Computed values

Mg6S5Te (C2) was studied in PET-OMat-S+D3(BJ) (machine-learned potential), where its unit cell volume (24 atoms) equals 569.7 Å³.

Hf7Co3 (P6_3mc) was studied in r2SCAN meta-GGA, where its unit cell volume equals 370.6 Å³, its number of atoms in the cell equals 20 and its volume per atom equals 18.53 Å³.

Within rev-vdW-DF2, trigonal Se is found to have a unit cell volume (3 atoms) of 76.14 Å³ and a volume per atom of 25.38 Å³.

Sr3Ga2P4 (Pnnm) was studied in r2SCAN+rVV10, where its unit cell volume equals 445.3 Å³ and its number of formula units Z equals 2.